Calculated properties

r2SCAN meta-GGA gives Ni2AgIn2 (space group P4/mbm) a ρλ product along the least favorable axis of 16.4 ×10⁻¹⁶ Ω m². r2SCAN meta-GGA gives hexagonal NiMoSb2 (space group P63/mmc) a formation energy from the elements of 0.00 eV atom⁻¹. r²SCAN+rVV10 gives orthorhombic K3LuAs2 (space group Ibam) a me* (DOS) of 0.34 m_e, an effective density of states in the conduction band at room temperature of 4.9e+18 per cm³, an energy offset of the second conduction band from the first of 0.82 eV, a mh* of 1.3 m_e, a mdh* of 2.2 m_e and a Nv at room temperature of 8e+19 per cm³. r²SCAN+D3(BJ) gives a 2D sheet of trigonal Al2Si2P3Br3 (space group P31m) (3 layers) (remark: doubtful) a surface electron affinity (EA) of 4.06 eV.